DFT results

V4MnRu5 (P4/mmm) was studied in r2SCAN, where its plasma frequency equals 3.86 eV, its rms Fermi velocity equals 3.21 ×10⁵ m/s, its resistivity times mean free path equals 11.9 ×10⁻¹⁶ Ω m², its lowest plasma frequency equals 2.59 eV, its highest plasma frequency equals 4.36 eV and its resistivity times mean free path along best axis equals 9.11 ×10⁻¹⁶ Ω m².